| Compound | Symmetry | Method | Remark | Result |
|---|---|---|---|---|
| Ba2Ag2ZnO2Se2 | Cmce, orthorhombic | r2SCAN + spin-orbit coupling | - | ratio of a-axis electrical conductivity to relaxation time at 900 K without doping 0.00052 ×10¹⁸ per Ω m s; conductivity-to-relaxation-time ratio (undoped, b direction, 900 K) 0.00073 ×10¹⁸ per Ω m s; undoped electrical conductivity over relaxation time along the c axis at 900 K 0.00073 ×10¹⁸ per Ω m s |
| TaNiTe5 | Cmcm | r2SCAN + spin-orbit coupling | The undoped crystal's own electrons and holes change the coefficient by 10 μV/K or more up to 10²¹ per cm³ at 300 K, up to 10²¹ at 600 K and up to 10²¹ at 900 K, and the second set's often at heavier doping and lower temperature too. Those values, of which some even have their sign reversed, hang on the overlap, and on giving electrons and holes the same relaxation time. r2SCAN can close a real gap. HSE06 gives these bands no gap | undoped electrical conductivity over relaxation time along the c axis at room temperature 120 ×10¹⁸ per Ω m s; undoped electrical conductivity over relaxation time along the c axis at 600 K 120 ×10¹⁸ per Ω m s; undoped electrical conductivity over relaxation time along the c axis at 900 K 120 ×10¹⁸ per Ω m s |
| ordered CdSnAs1.5P0.5 | C2, monoclinic | HSE06 + spin-orbit coupling | - | undoped electrical conductivity over relaxation time at room temperature 4.6e-05 ×10¹⁸ per Ω m s; undoped electrical conductivity over relaxation time at 600 K 0.019 ×10¹⁸ per Ω m s; undoped electrical conductivity over relaxation time at 900 K 0.18 ×10¹⁸ per Ω m s |
| InGeSe3 | P-31m, trigonal | r2SCAN + spin-orbit coupling | The undoped crystal's own electrons and holes change the coefficient by 10 μV/K or more up to 10¹⁸ per cm³ at 900 K, and the second set's often at heavier doping and lower temperature too. Those values hang on the gap, and on giving electrons and holes the same relaxation time. r2SCAN usually makes a gap too narrow. HSE06 gives these bands a gap of 1.38 eV | ratio of a-axis electrical conductivity to relaxation time at 600 K without doping 0.00033 ×10¹⁸ per Ω m s; ratio of a-axis electrical conductivity to relaxation time at 900 K without doping 0.017 ×10¹⁸ per Ω m s; undoped electrical conductivity over relaxation time along the c axis at 600 K 0.00026 ×10¹⁸ per Ω m s; undoped electrical conductivity over relaxation time along the c axis at 900 K 0.013 ×10¹⁸ per Ω m s |
| yttrium pentaphosphide | P21/m, monoclinic | r2SCAN + spin-orbit coupling | The undoped crystal's own electrons and holes change the coefficient by 10 μV/K or more up to 10¹⁹ per cm³ at 600 K and up to 10²⁰ at 900 K, and the second set's often at heavier doping and lower temperature too. Those values, of which some even have their sign reversed, hang on the gap, and on giving electrons and holes the same relaxation time. r2SCAN usually makes a gap too narrow. HSE06 gives these bands a gap of 0.70 eV | relaxation-time-normalized conductivity at 600 K (undoped, third-highest principal value) 0.11 ×10¹⁸ per Ω m s; relaxation-time-normalized conductivity at 900 K (undoped, third-highest principal value) 0.63 ×10¹⁸ per Ω m s |
| Cu2MoSe4 | I-42m, tetragonal | r2SCAN + spin-orbit coupling | The undoped crystal's own electrons and holes change the coefficient by 10 μV/K or more up to 10¹⁸ per cm³ at 900 K, and the second set's often at heavier doping and lower temperature too. Those values hang on the gap, and on giving electrons and holes the same relaxation time. r2SCAN usually makes a gap too narrow. HSE06 gives these bands a gap of 1.51 eV | undoped electrical conductivity over relaxation time at 600 K 0.00061 ×10¹⁸ per Ω m s; undoped electrical conductivity over relaxation time at 900 K 0.029 ×10¹⁸ per Ω m s |
| CuSnAsS4 | Imma, orthorhombic | r2SCAN + spin-orbit coupling | The undoped crystal's own electrons and holes change the coefficient by 10 μV/K or more up to 10¹⁸ per cm³ at 300 K, up to 10¹⁹ at 600 K and up to 10²⁰ at 900 K, and the second set's often at heavier doping and lower temperature too. Those values, of which some even have their sign reversed, hang on the gap, and on giving electrons and holes the same relaxation time. r2SCAN usually makes a gap too narrow. HSE06 gives these bands a gap of 0.66 eV | undoped electrical conductivity over relaxation time at room temperature 0.0098 ×10¹⁸ per Ω m s; undoped electrical conductivity over relaxation time at 600 K 0.48 ×10¹⁸ per Ω m s; undoped electrical conductivity over relaxation time at 900 K 2.3 ×10¹⁸ per Ω m s |
| RhSi3P3 | P21 | r2SCAN + spin-orbit coupling | - | undoped electrical conductivity over relaxation time at 900 K 0.0027 ×10¹⁸ per Ω m s |
| Ba8Bi4O17 | P1 | HSE06 + spin-orbit coupling | - | undoped electrical conductivity over relaxation time at 900 K 0.00032 ×10¹⁸ per Ω m s |
| Cu2ZnSiSeS3 | Cm, monoclinic | r2SCAN + spin-orbit coupling | - | undoped electrical conductivity over relaxation time at 900 K 0.0011 ×10¹⁸ per Ω m s |
| ordered BeGe0.5Si0.5As2 | I-4, tetragonal | HSE06 + spin-orbit coupling | - | ratio of a-axis electrical conductivity to relaxation time at 600 K without doping 4.5e-05 ×10¹⁸ per Ω m s; ratio of a-axis electrical conductivity to relaxation time at 900 K without doping 0.0038 ×10¹⁸ per Ω m s; undoped electrical conductivity over relaxation time along the c axis at 600 K 3.6e-05 ×10¹⁸ per Ω m s; undoped electrical conductivity over relaxation time along the c axis at 900 K 0.0031 ×10¹⁸ per Ω m s |
| ordered GeTe0.5Se0.5 | R3m, rhombohedral | HSE06 + spin-orbit coupling | - | ratio of a-axis electrical conductivity to relaxation time at room temperature without doping 0.011 ×10¹⁸ per Ω m s; ratio of a-axis electrical conductivity to relaxation time at 600 K without doping 0.51 ×10¹⁸ per Ω m s; ratio of a-axis electrical conductivity to relaxation time at 900 K without doping 2.3 ×10¹⁸ per Ω m s; undoped electrical conductivity over relaxation time along the c axis at room temperature 0.0084 ×10¹⁸ per Ω m s; undoped electrical conductivity over relaxation time along the c axis at 600 K 0.39 ×10¹⁸ per Ω m s; undoped electrical conductivity over relaxation time along the c axis at 900 K 1.7 ×10¹⁸ per Ω m s |
| BiMgO3 | Pnma, orthorhombic | HSE06 + spin-orbit coupling | - | ratio of a-axis electrical conductivity to relaxation time at room temperature without doping 96 ×10¹⁸ per Ω m s; ratio of a-axis electrical conductivity to relaxation time at 600 K without doping 140 ×10¹⁸ per Ω m s; ratio of a-axis electrical conductivity to relaxation time at 900 K without doping 160 ×10¹⁸ per Ω m s; conductivity-to-relaxation-time ratio (undoped, b direction, 300 K) 21 ×10¹⁸ per Ω m s; conductivity-to-relaxation-time ratio (undoped, b direction, 600 K) 24 ×10¹⁸ per Ω m s; conductivity-to-relaxation-time ratio (undoped, b direction, 900 K) 26 ×10¹⁸ per Ω m s |
| Ba3Mg2Cu2Sb4 | P-3m1, trigonal | HSE06 + spin-orbit coupling | - | ratio of a-axis electrical conductivity to relaxation time at room temperature without doping 6.8e-05 ×10¹⁸ per Ω m s; ratio of a-axis electrical conductivity to relaxation time at 600 K without doping 0.044 ×10¹⁸ per Ω m s; ratio of a-axis electrical conductivity to relaxation time at 900 K without doping 0.46 ×10¹⁸ per Ω m s; undoped electrical conductivity over relaxation time along the c axis at room temperature 8.5e-06 ×10¹⁸ per Ω m s; undoped electrical conductivity over relaxation time along the c axis at 600 K 0.0037 ×10¹⁸ per Ω m s; undoped electrical conductivity over relaxation time along the c axis at 900 K 0.030 ×10¹⁸ per Ω m s |
| La2BiO5 | P21/c, monoclinic | r2SCAN + spin-orbit coupling | The undoped crystal's own electrons and holes change the coefficient by 10 μV/K or more up to 10²⁰ per cm³ at 300 K, up to 10²⁰ at 600 K and up to 10²¹ at 900 K, and the second set's often at heavier doping and lower temperature too. Those values, of which some even have their sign reversed, hang on the gap, and on giving electrons and holes the same relaxation time. r2SCAN usually makes a gap too narrow. HSE06 gives these bands a gap of 0.11 eV | undoped electrical conductivity over relaxation time at room temperature 2.8 ×10¹⁸ per Ω m s; undoped electrical conductivity over relaxation time at 600 K 7.5 ×10¹⁸ per Ω m s; undoped electrical conductivity over relaxation time at 900 K 12 ×10¹⁸ per Ω m s |
| rubidium arsenide | P63/mmc, hexagonal | r2SCAN + spin-orbit coupling | The undoped crystal's own electrons and holes change the coefficient by 10 μV/K or more up to 10¹⁹ per cm³ at 300 K, up to 10²⁰ at 600 K and up to 10²¹ at 900 K, and the second set's often at heavier doping and lower temperature too. Those values, of which some even have their sign reversed, hang on the gap, and on giving electrons and holes the same relaxation time. r2SCAN usually makes a gap too narrow. HSE06 gives these bands a gap of 0.39 eV | undoped electrical conductivity over relaxation time at room temperature 0.089 ×10¹⁸ per Ω m s; undoped electrical conductivity over relaxation time at 600 K 1.3 ×10¹⁸ per Ω m s; undoped electrical conductivity over relaxation time at 900 K 3.6 ×10¹⁸ per Ω m s |